Formula & Symmetry & Method & Result \\
\hline
TlCl & Pm-3m & r2SCAN+rVV10 & number of electrons in occupied 6s states per Tl atom 1.9; VBM-referenced center of mass of the occupied Tl 6s partial DOS -3.57 eV; number of electrons in occupied 6p states per Tl atom 0.8; number of electrons in occupied 3p states per Cl atom 5.4; VBM-referenced center of mass of the occupied Cl 3p partial DOS -1.95 eV \\
rhombohedral Gd$_6$UO$_{12}$ & - & r2SCAN & number of electrons in occupied 5f states per U atom 2.4; VBM-referenced center of mass of the occupied U 5f partial DOS -2.08 eV; number of electrons in occupied 2p states per O atom 4.8; VBM-referenced center of mass of the occupied O 2p partial DOS -1.90 eV \\